formula	symmetry	system	functional	remark	result
chalcopyrite InGaP<sub>2</sub>	-	carbon-on-phosphorus substitution (CP), defect formation energy minimized over growth conditions	r2SCAN with HSE06 band edges	-	ΔE<sub>f</sub>(q = 0) with the Fermi energy at the VBM 2.88 eV; ΔE<sub>f</sub>(q = -1) with the Fermi energy at the VBM 2.92 eV
potassium metaphosphate	P2<sub>1</sub>/c	lithium at an interstitial site (Li<sub>i</sub>), defect formation energy minimized over growth conditions	r2SCAN with HSE06 band edges	further charges may be stable	ΔE<sub>f</sub>(q = +1) with the Fermi energy at the VBM -3.13 eV